Q: What does optB86b-vdW give for an In-on-Sn substitution (In_Sn) in Ba₃NSn [Pm3̄m] (site fraction 1/8) (remark: doubtful: it includes the strain energy of another functional's geometry)?
A: The energy of substitution is 0.9 eV.

Q: What does r2SCAN give for Gd substituting for Ag in AgInTe2 [I-42d] (1 in 8) (remark: doubtful)?
A: The energy of substitution is -0.8 eV.

Q: What does AM05 give for a Ni-on-Ti substitution (Ni_Ti) (site 1 of 2) in BaO₃Ti [C222₁] (site fraction 1/6) (remark: doubtful: it includes the strain energy of another functional's geometry)?
A: The energy of substitution is 8.2 eV.

Task: estimate the r2SCAN result for a Ni-on-Cu substitution (Ni_Cu) in Al₂CuTi₃ [P2/m] (site fraction 1/4).
Answer: energy of substitution -0.3 eV

Task: estimate the HSE06 result for a Hg-on-Au substitution (Hg_Au) in AuBi₆Pd₃Sb₂ [R3̄] (site fraction 1/4).
Answer: energy of substitution 0.7 eV

Task: estimate the r2SCAN result for an Al-on-Hg substitution (Al_Hg) in BeHgS₂ [R3m] (site fraction 1/13) (remark: doubtful).
Answer: energy of substitution -1.8 eV

Task: estimate the HSE06 result for an Au-on-Rh substitution (Au_Rh) in Cu₃RhZr₄ [R3̄m] (site fraction 1/4).
Answer: energy of substitution 1.3 eV

Task: estimate the optB88-vdW result for a Sn-on-As substitution (Sn_As) (site 1 of 4) in As₄Hf₃Ni₄ [P1] (site fraction 1/12) (remark: doubtful: it includes the strain energy of another functional's geometry).
Answer: energy of substitution 1.4 eV

Task: estimate the r2SCAN-L result for an Au-on-Ir substitution (Au_Ir) in B2 AlIr (site fraction 1/16).
Answer: energy of substitution 2.4 eV

Q: What does r2SCAN give for a Pd-on-Ir substitution (Pd_Ir) (14-fold site) in Ir₄Zr₃ [R3̄] (site fraction 1/16)?
A: The energy of substitution is -0.3 eV.

Q: What does HSE06 give for Ga substituting for Au in Au3Cu2Zn3 [P-62m] (1 in 9) (remark: doubtful: the k-mesh, or the interpolation on it, may be too coarse)?
A: The energy of substitution is 0.2 eV.

Task: estimate the r2SCAN+D3(BJ)-ATM result for a Ba-on-Y substitution (Ba_Y) in beta-O₇Si₂Y₂ [C2/m] (site fraction 1/6).
Answer: energy of substitution 4.9 eV

Q: What does r2SCAN+SOC give for an In-on-Au substitution (In_Au) (5-fold site) in AgAu₃Ga₄Sr₂ [C222] (site fraction 1/9) (remark: doubtful: it includes the strain energy of another functional's geometry)?
A: The energy of substitution is 0.8 eV.

Task: estimate the LDA result for an Ag-on-Cu substitution (Ag_Cu) in Al₇Ca₃Cu₂ [C2/m] (site fraction 1/6) (remark: doubtful: it includes the strain energy of another functional's geometry).
Answer: energy of substitution 0.1 eV

Q: What does r2SCAN+rVV10 give for a Nb-on-Ge substitution (Nb_Ge) in kesterite Cu₂GeTe₄Zn (site fraction 1/4) (remark: doubtful: it includes the strain energy of another functional's geometry)?
A: The energy of substitution is 0.3 eV.

Task: estimate the r2SCAN+rVV10+SOC result for V substituting for Mo (site 2 of 3) in Ti2Mo5 [R-3m] (1 in 20).
Answer: energy of substitution 0.2 eV

Task: estimate the r2SCAN result for a Na-on-Sr substitution (Na_Sr) (20-fold site) in In₂Pd₇Sr₃ [R3̄m] (site fraction 1/12).
Answer: energy of substitution 0.7 eV

Task: estimate the vdW-DF2 result for a Ga-on-Ge substitution (Ga_Ge) (6-fold site) in Ge₂O₅Sr [C2/c] (site fraction 1/8) (remark: doubtful: it includes the strain energy of another functional's geometry).
Answer: energy of substitution 0.6 eV

Task: estimate the MACE-MPA-0 (machine-learned potential) result for an As-on-Se substitution (As_Se) (site 2 of 3) in HgSe₃Zn₂ [Cc] (site fraction 1/18).
Answer: energy of substitution 1.2 eV

Task: estimate the HSE06 result for a Li-on-Pt substitution (Li_Pt) in BPt₂ [P6₃/mmc] (site fraction 1/16).
Answer: energy of substitution -0.8 eV

Task: estimate the HSE06 result for a Pd-on-Nb substitution (Pd_Nb) in δ′-NNb (site fraction 1/18).
Answer: energy of substitution 4.2 eV

Task: estimate the r2SCAN+rVV10 result for Sn substituting for Sb (site 4 of 4) in Ga5AlAs2Sb4 [Pmm2] (1 in 8) (remark: doubtful).
Answer: energy of substitution 0.9 eV

Q: What does PET-MAD-S 1.6 (machine-learned potential) give for a Zn-on-Ge substitution (Zn_Ge) in GaGeIr₂Sr₂ [P4mm] (site fraction 1/4)?
A: The energy of substitution is 1.2 eV.

Q: What does SOGGA11 give for a Co-on-Fe substitution (Co_Fe) (12-fold site) in Al₈Fe₅ [I4̄3m] (site fraction 1/10) (remark: doubtful: it includes the strain energy of another functional's geometry)?
A: The energy of substitution is -0.1 eV.

Q: What does r2SCAN give for a Rh-on-Co substitution (Rh_Co) (next to 4 Co and 8 Fe) in Co₃Fe₄Pd [I4/mmm] (site fraction 1/12)?
A: The energy of substitution is 0.0 eV.

Task: estimate the HSE06 result for a Si-on-Ga substitution (Si_Ga) in Al₃Ga₂SnSr₅ [P6̄m2] (site fraction 1/6) (remark: doubtful: it includes the strain energy of another functional's geometry).
Answer: energy of substitution 0.0 eV

Task: estimate the r2SCAN+rVV10 result for a substitutional S atom (S_C) in rhombohedral graphite (C) (site fraction 1/64).
Answer: energy of substitution 4.0 eV

Task: estimate the r2SCAN result for S substituting for C (next to 6 Ti) in HfTi4C2N3 [R3m] (1 in 8).
Answer: energy of substitution 0.4 eV

Q: What does MACE-MPA-0+D3(BJ) (machine-learned potential) give for a Si-on-Ge substitution (Si_Ge) in GeO₃Zn [Pnma] (site fraction 1/8)?
A: The energy of substitution is -2.6 eV.